First-principles data

[r2SCAN+U, Reuss's bound at 300 K] K₂Fe₄O₇ (P3̄1m): K_R (300 K, r2SCAN+U) = 121 GPa
[r²SCAN] B2 IrAl, -0.5% isotropic strain within the (001) plane: Drude ħω_p (rms average over x, y and z) = 4.351 eV, intraband plasma frequency ω_p (E ∥ ab) = 4.288 eV, ω_p ∥ c = 4.475 eV, direction-averaged ρλ = 24.33 10⁻¹⁶ Ω m², bulk resistivity × MFP, basal plane = 25.91 10⁻¹⁶ Ω m², c-axis resistivity–mean free path product = 21.68 10⁻¹⁶ Ω m²
[r2SCAN+U] Ni5O6 (Cm): largest local moment = 1.88 μB, magnetization = 0.00 T, Fermi-level spin polarization magnitude = 100 %, min(E_non-FM) − E_FM = -55.8 meV per magnetic atom
[GW (G0W0 from r2SCAN)] Li₂BaSiS₄ (I4̄2m): theoretical electronic band gap = 4.65 eV
[PET-MAD-S 1.6 (machine-learned potential)] Ca₃SbCl₃ (Pm3̄m): wavenumber of the lowest-lying optical phonon at the Brillouin zone centre (negative if imaginary) = 60.81 cm^-1
[r²SCAN] Li₂PdC₂ (Immm): theoretical electronic band gap = 0.00 eV
[PBE] LaYP₂O₈ (I4̄m2) (remark: doubtful): electron band mass = 2.20 m₀
[r²SCAN] TiCoGe (P6̄2m): crystal density = 7.27 g cm⁻³, energy relative to the most stable decomposition products = -16 meV per atom, atomization energy per atom = 5.00 eV atom⁻¹, DOS at the Fermi level = 0.29 per eV per atom